DFT results

With r2SCAN+rVV10 shifted to the HSE06 gap, we obtain for VAcRbS4 (P21/m) an index of refraction at 37° to the b-axis for a wavelength of 589 nm of 2.18, an index of refraction at 589 nm for light polarized 40° from the c-axis of 2.24 and a n (λ = 589 nm, E at 3° to a) of 3.05. With r2SCAN shifted to the HSE06 gap, we obtain for TaInCa2O6 (C2/m) a b-axis refractive index at 589 nm of 2.00, a n (λ = 589 nm, E at 8° to a) of 2.01 and a RI at 589 nm (close to the ab-plane normal) of 2.03. With r2SCAN+rVV10 shifted to the HSE06 gap, we obtain for PtMgF6 (C2/m) a b-axis refractive index at 589 nm of 1.61, a n (λ = 589 nm, E at 37° to a) of 1.63 and an index of refraction at 589 nm for light polarized 50° from the c-axis of 1.72. With r2SCAN+rVV10 shifted to the HSE06 gap, we obtain for SnCsH (P21/m) a n (λ = 589 nm, E at 11° to a) of 2.45, an index of refraction at 589 nm for light polarized 32° from the c-axis of 2.90 and a b-axis refractive index at 589 nm of 3.90. With r2SCAN+rVV10 shifted to the HSE06 gap, we obtain for PHF4 (tetrafluorophosphorane) (P21/c) an index of refraction at 589 nm for light polarized 4° from the c-axis of 1.39, a b-axis refractive index at 589 nm of 1.40 and a refractive index n for 589 nm light polarised nearly normal to the b–c plane of 1.41. Calculations on ordered GaAl2O5 (Pnnm) with r2SCAN shifted to the HSE06 gap yield a refractive index for 589 nm light polarised parallel to the a-axis of 1.62, a b-axis refractive index at 589 nm of 1.72 and a c-axis refractive index at 589 nm of 1.61. Calculations on Sr6Bi2SbN (P21/c) with r2SCAN shifted to the HSE06 gap + spin-orbit coupling yield a n (λ = 589 nm, E at 51° to a) of 3.56, a b-axis refractive index at 589 nm of 3.80 and an index of refraction at 589 nm for light polarized 16° from the c-axis of 3.86. With r2SCAN+rVV10 shifted to the HSE06 gap, we obtain for PbSbF7 (P-1) an index of refraction at 24° to the b-axis for a wavelength of 589 nm of 1.64, a n (λ = 589 nm, E at 46° to a) of 1.66 and an index of refraction at 589 nm for light polarized 42° from the c-axis of 1.67. With r2SCAN shifted to the HSE06 gap + spin-orbit coupling, we obtain for RbBi(SeO4)2 (P-3) an index of refraction at 589 nm for light polarized perpendicular to the c-axis of 1.82 and a c-axis refractive index at 589 nm of 1.87. With r2SCAN shifted to the HSE06 gap, we obtain for NH4MnAs3S6 (R3) an index of refraction at 589 nm for light polarized perpendicular to the c-axis of 2.72 and a c-axis refractive index at 589 nm of 2.48. Calculations on YAg2CsBr6 (R3) with r2SCAN+rVV10 shifted to the HSE06 gap yield an index of refraction at 589 nm for light polarized perpendicular to the c-axis of 1.99 and a c-axis refractive index at 589 nm of 2.00. With r2SCAN+rVV10 shifted to the HSE06 gap, we obtain for In2SrI4 (C2/m) a n (λ = 589 nm, E at 4° to a) of 2.36, a b-axis refractive index at 589 nm of 2.40 and a RI at 589 nm (close to the ab-plane normal) of 2.67. With r2SCAN+U+rVV10 shifted to the HSE06 gap, we obtain for Fe2ScCl8 (Cm) an index of refraction at 589 nm for light polarized 30° from the c-axis of 1.84, a b-axis refractive index at 589 nm of 1.85 and a n (λ = 589 nm, E at 32° to a) of 1.97. With r2SCAN+rVV10 shifted to the HSE06 gap, we obtain for CeLaLi2Se4 (P2/m) a RI (589 nm, ⊥ bc plane) of 2.34, a b-axis refractive index at 589 nm of 2.44 and a c-axis refractive index at 589 nm of 2.44. With r2SCAN shifted to the HSE06 gap, we obtain for InCuLa2S5 (Pnma) a refractive index for 589 nm light polarised parallel to the a-axis of 3.25, a b-axis refractive index at 589 nm of 3.00 and a c-axis refractive index at 589 nm of 3.13. With r2SCAN shifted to the HSE06 gap, we obtain for NiBa3ON2 (P4/mmm) an index of refraction at 589 nm for light polarized perpendicular to the c-axis of 2.91 and a c-axis refractive index at 589 nm of 3.21.